Simulation summary

Crystal	Space group	Case	Method	Remark	Result
RbInBiH	R3m	neutral Bi vacancy, 32-atom cell, from the pure elements	r²SCAN	-	formation enthalpy 2.05 eV
chalcopyrite CuAlS₂	-	-	SCAN	-	net magnetization 0.00 μB per atom
Sc₄GeC₂	Cmcm, #63	-	r²SCAN	-	volume 16.3 Å³/atom
Ti4C2SbS	P-6m2	-	r²SCAN	-	maximum ρλ over the transport axes 33.7 ×10⁻¹⁶ Ω m²
Mg3Pd4Zn4	I4/mmm	-	r²SCAN	-	DOS at E_F 0.32 per eV per atom
Mg₂V₂O₇ (magnesium vanadium oxide)	C2/c, #15	-	r²SCAN	-	V 3d orbital occupancy per atom 2.9; occupied V 3d band centre relative to the VBM -3.03 eV; O 2p orbital occupancy per atom 5.0; occupied O 2p band centre relative to the VBM -1.95 eV
FeThBr (iron thorium bromide)	P3̄m1, #164	-	HSE	-	theoretical band gap E_g 0.00 eV
Sr₂Al₂O₅ (strontium aluminum oxide)	Ima2, #46	substitutional Mg impurity at the Al site, site 4a at 0 0 0.5, in the growth that favours it most	r²SCAN with HSE06 band edges	further charges may be stable; Its formation energy is below zero at every Fermi level, so either the crystal takes up this defect in bulk, or a competing phase that would limit it isn't listed	formation energy E_f of the defect with charge +1 for a Fermi level at the top of the valence band 0.48 eV; formation energy E_f of the defect with charge 0 for a Fermi level at the top of the valence band -0.14 eV; formation energy E_f of the defect with charge -1 for a Fermi level at the top of the valence band 1.02 eV
Ca3Pd2Au7	R-3m	-	r²SCAN	-	DOS(E_F) (with SOC) 0.33 per eV per atom
WSSe	P-6m2	+1% biaxial strain in the (0001) plane	rev-vdW-DF2	-	orientationally averaged effective hole mass (harmonic average) 0.725 m_e; total energy per atom referenced to zero strain 2.917 meV per atom; average in-plane stress (tensile positive) 2.493 GPa
Ca₃V₂O₈(100)/Ta₂O₅(100) junction	-	-	r²SCAN+rVV10	-	separation work 1.10 J m-2; minimum distance across the interface d_min 1.98 angstrom; interface dipole Δ -0.84 eV
PdAuCu2	R3m	-	GGA-PBEsol	-	bulk modulus 177 GPa